{"compound": "Ti2VPd", "space_group": "P4/mmm", "method": "r²SCAN", "energy of formation [eV per atom]": -0.35}
{"compound": "GaCu2AuLu4", "space_group": "R-3m, rhombohedral", "method": "vdW-DF", "density of states within about 0.2 eV of the Fermi level [states/eV per atom]": 0.603}
{"compound": "Sc3SbO7", "space_group": "C2221", "method": "r²SCAN", "theoretical least direct gap slope with log volume [eV]": 1.50, "hydrostatic bulk modulus [GPa]": 159}
{"compound": "CrZr3Si4C8", "space_group": "P1, triclinic", "method": "r²SCAN", "remark": "doubtful: it includes the strain energy of another functional's geometry", "energy of formation [eV per atom]": -0.06}
{"compound": "MnPd4Ni4", "space_group": "I4/mmm", "method": "MACE-MPA-0 (machine-learned potential)", "bulk modulus [GPa]": 165}
{"compound": "Mn7SiO12", "space_group": "I41/acd, tetragonal", "method": "r²SCAN+U", "largest atomic moment [μB]": 4.21, "magnetisation [T]": 1.61, "lead of parallel spins over the best other order [meV per magnetic atom]": 17}
{"compound": "Sn3Hf2S9Se", "space_group": "Cm, monoclinic", "system": "freestanding sheet, 1 ML", "method": "r²SCAN+D3(BJ)", "cleavage energy [J/m²]": 0.29}
{"compound": "RuNaF6", "space_group": "R-3, rhombohedral", "method": "r²SCAN", "hole mass (in the ab plane) [m_e]": 15, "hole mass (along c) [m_e]": 16}
{"compound": "Ti2V3Ni", "space_group": "R-3m", "method": "MACE-MPA-0 (machine-learned potential)", "lowest optical phonon at the zone centre (negative if imaginary) [cm⁻¹]": 86.17}
{"compound": "Sn3Sr7N2", "space_group": "Cmmm, orthorhombic", "method": "r²SCAN", "plasma frequency [eV]": 1.40, "rms Fermi velocity [×10⁵ m/s]": 4.17, "resistivity times mean free path [×10⁻¹⁶ Ω m²]": 115, "lowest plasma frequency [eV]": 0.56, "highest plasma frequency [eV]": 1.88, "resistivity times mean free path along best axis [×10⁻¹⁶ Ω m²]": 64.9}
{"compound": "ZrHfO4", "space_group": "P21, monoclinic", "system": "hafnium interstitial", "method": "DD-RSH-CAM", "transition level above valence band (+4/+3) [eV]": 4.16, "transition level below conduction band (+4/+3) [eV]": 2.57, "transition level above valence band (+1/0) [eV]": 4.96, "transition level below conduction band (+1/0) [eV]": 1.78}
{"compound": "Mn4Be3Si3O12Te", "space_group": "P-43n, cubic", "method": "r²SCAN+U", "bulk modulus [GPa]": 120}